First-principles data

Calculations on Fddd TiSi2(010) on Pnma ScAlO3(110) with r2SCAN+rVV10 (remark: this method failed a lab check: work of separation) yield a work per unit area to separate the interface into two free surfaces of 1.94 J/m2. With r2SCAN+rVV10, we obtain for Sn(100) on Sr-ended SrVO3(001) (cubic perovskite structure) a reversible work per unit area to separate the interface into two free surfaces of 0.75 J/m2, a work of adhesion (limited to the metal's work of cohesion) of 0.75 J/m2, a contact angle θ of 75 ° and an interlayer distance at the interface of 2.99 Å. With r2SCAN+rVV10, we obtain for Ge2Sb2Te5(0001) deposited on SnSb2Te4(0001) a work per unit area to separate the interface into two free surfaces of 0.343 J/m2, a shortest nearest-neighbor distance across the interface of 3.84 Å and an interfacial dipole shift of 0.00997 eV. With r2SCAN+rVV10, we obtain for rhombohedral MoS2(0001) deposited on MgGeN2(010) a work per unit area to separate the interface into two free surfaces of 0.366 J/m2, a shortest nearest-neighbor distance across the interface of 3.07 Å and an interfacial dipole shift of 0.113 eV. Calculations on P63/mmc Ta2AlC(0001) on Pnma Ca2Ge(001) with r2SCAN+rVV10 (remark: this method failed a lab check: work of separation) yield a work per unit area to separate the interface into two free surfaces of 2.31 J/m2. With r2SCAN+rVV10, we obtain for α-W(110) deposited on SrSb2O6(10-11) (remark: this method failed a lab check: work of separation) a work per unit area to separate the interface into two free surfaces of 2.63 J/m2. With r2SCAN+rVV10, we obtain for InP(100) deposited on BaGeO3(001) a work per unit area to separate the interface into two free surfaces of 0.761 J/m2, a shortest nearest-neighbor distance across the interface of 2.17 Å and an interfacial dipole shift of 1.56 eV. With r2SCAN+rVV10, we obtain for cubic HfO2(110) deposited on Ta2O5(100) a work per unit area to separate the interface into two free surfaces of 2.40 J/m2, a shortest nearest-neighbor distance across the interface of 1.97 Å and an interfacial dipole shift of -2.79 eV. Calculations on α-W(110) deposited on Zr3Si(110) with r2SCAN+rVV10 yield a work per unit area to separate the interface into two free surfaces of 4.69 J/m2, a shortest nearest-neighbor distance across the interface of 2.45 Å and a work function of W minus that of Zr3Si of 1.38 eV. With r2SCAN+rVV10, we obtain for Zr-terminated aluminium diboride-type ZrB2(0001) covered by Cu(001) a reversible work per unit area to separate the interface into two free surfaces of 4.03 J/m2, a work of adhesion (limited to the metal's work of cohesion) of 4.03 J/m2, a contact angle θ of 6 ° and an interlayer distance at the interface of 2.38 Å. Calculations on Sb2Te3(0001) deposited on Bi2Te3(0001) with r2SCAN+rVV10 yield a work per unit area to separate the interface into two free surfaces of 0.326 J/m2, a shortest nearest-neighbor distance across the interface of 3.88 Å and an interfacial dipole shift of 0.0276 eV. With r2SCAN+rVV10, we obtain for Fm-3m Pd(100) on P-4m2 AlInAs2(001) [zincblende (100)] (remark: this method failed a lab check: work of separation) a work per unit area to separate the interface into two free surfaces of 2.40 J/m2. With r2SCAN+rVV10, we obtain for W5Si3(101) deposited on HoTl(111) a work per unit area to separate the interface into two free surfaces of 3.25 J/m2, a shortest nearest-neighbor distance across the interface of 2.67 Å and a work function of W5Si3 minus that of HoTl of 1.77 eV. Calculations on Cmc21 HfGeTe4(010) on Fd-3m MgAl2O4(110) with r2SCAN+rVV10 yield a work per unit area to separate the interface into two free surfaces of 0.451 J/m2, a shortest nearest-neighbor distance across the interface of 2.30 Å and an interfacial dipole shift of 0.0918 eV. With r2SCAN+rVV10, we obtain for CrB-type TaB(111) covered by CuZn(110) a reversible work per unit area to separate the interface into two free surfaces of 3.37 J/m2, a work of adhesion (limited to the metal's work of cohesion) of 3.23 J/m2, a contact angle θ of 0 ° and an interlayer distance at the interface of 1.75 Å. With r2SCAN+rVV10, we obtain for GaP(111)B deposited on AlP(111)A, fit 3 a work per unit area to separate the interface into two free surfaces of 2.76 J/m2, a shortest nearest-neighbor distance across the interface of 2.36 Å and an interfacial dipole shift of 0.513 eV. With r2SCAN+rVV10, we obtain for Sc3InN(110) deposited on cubic LaAlO3(110), fit 2 (remark: this method failed a lab check: work of separation) a work per unit area to separate the interface into two free surfaces of 1.58 J/m2. Calculations on cubic HfO2(111) deposited on CaMg2Sb2(0001) with r2SCAN+rVV10 yield a work per unit area to separate the interface into two free surfaces of 0.69 J/m2, a shortest nearest-neighbor distance across the interface of 1.98 Å and an interfacial dipole shift of 0.24 eV. With r2SCAN+rVV10, we obtain for I4/mmm MoSi2(110) on Fm-3m HfB12(111) a work per unit area to separate the interface into two free surfaces of 3.97 J/m2, a shortest nearest-neighbor distance across the interface of 2.16 Å and a work function of MoSi2 minus that of HfB12 of -1.17 eV. With r2SCAN+rVV10, we obtain for Li3PO4(110) deposited on ZnSiN2(100), fit 4 a work per unit area to separate the interface into two free surfaces of 1.21 J/m2, a shortest nearest-neighbor distance across the interface of 1.76 Å and an interfacial dipole shift of -2.03 eV. With r2SCAN+rVV10, we obtain for Ti3InN(111) deposited on WSe2(0001) (remark: this method failed a lab check: work of separation) a work per unit area to separate the interface into two free surfaces of 1.10 J/m2. With r2SCAN+rVV10, we obtain for Ru(0001) on HfSiO4(101) (zircon structure) (remark: this method failed a lab check: a work of adhesion's change between two substrates) a reversible work per unit area to separate the interface into two free surfaces of 1.39 J/m2, a work of adhesion (limited to the metal's work of cohesion) of 1.39 J/m2 and a contact angle θ of 125 °. Calculations on Al-terminated 211 MAX-type Ti2AlN(0001) covered by CoAl(110) with r2SCAN+rVV10 yield a reversible work per unit area to separate the interface into two free surfaces of 3.56 J/m2, a work of adhesion (limited to the metal's work of cohesion) of 3.56 J/m2, a contact angle θ of 71 ° and an interlayer distance at the interface of 2.06 Å. With r2SCAN+rVV10, we obtain for F-43m YPtSb(110) on Fm-3m KH(100) a work per unit area to separate the interface into two free surfaces of 0.906 J/m2, a shortest nearest-neighbor distance across the interface of 1.67 Å and an interfacial dipole shift of 3.13 eV. With r2SCAN+rVV10, we obtain for P-3m1 MgBe2N2(0001) on P63mc CuI(0001)B, fit 2 a work per unit area to separate the interface into two free surfaces of 0.465 J/m2, a shortest nearest-neighbor distance across the interface of 1.97 Å and an interfacial dipole shift of -0.927 eV. With r2SCAN+rVV10, we obtain for I4/mmm Bi2O2Se(112) on P63/mmc InGaO3(0001) a work per unit area to separate the interface into two free surfaces of 1.05 J/m2, a shortest nearest-neighbor distance across the interface of 1.87 Å and an interfacial dipole shift of -0.78 eV. Calculations on Ta2Ni(110) deposited on WC(11-20) with r2SCAN+rVV10 yield a work per unit area to separate the interface into two free surfaces of 5.89 J/m2, a shortest nearest-neighbor distance across the interface of 2.25 Å and a work function of Ta2Ni minus that of WC of -0.829 eV. With r2SCAN+rVV10, we obtain for Ti(0001) deposited on Ba5Ta4O15(0001) (remark: this method failed a lab check: work of separation) a work per unit area to separate the interface into two free surfaces of 1.90 J/m2. With r2SCAN+rVV10, we obtain for cubic HfO2(110) deposited on YF3(010) a work per unit area to separate the interface into two free surfaces of 1.33 J/m2, a shortest nearest-neighbor distance across the interface of 2.04 Å and an interfacial dipole shift of -0.67 eV. Calculations on CaO2(001) deposited on LuTaO4(11-1) with r2SCAN+rVV10 yield a work per unit area to separate the interface into two free surfaces of 0.96 J/m2, a shortest nearest-neighbor distance across the interface of 2.25 Å and an interfacial dipole shift of -1.48 eV. Calculations on P4/mmm CoPt(001) on P4/nmm PaAs2(001) with r2SCAN+rVV10 yield a work per unit area to separate the interface into two free surfaces of 2.91 J/m2, a shortest nearest-neighbor distance across the interface of 2.42 Å and a work function of CoPt minus that of PaAs2 of 0.62 eV. Calculations on P21/m ZrS3(001) on Ia-3 Y2O3(110) with r2SCAN+rVV10 yield a work per unit area to separate the interface into two free surfaces of 0.47 J/m2, a shortest nearest-neighbor distance across the interface of 3.00 Å and an interfacial dipole shift of 0.07 eV.